We ran DFT-r2SCAN on In3Ti2N5 (P1) and found that its cell volume is 1116 Å³ and its number of formula units Z is 8.

We ran PET-MAD-S 1.6 (machine-learned potential) on ordered Ga0.5Al0.5As (Cm) and found that its cell volume (16 atoms) is 366.4 Å³.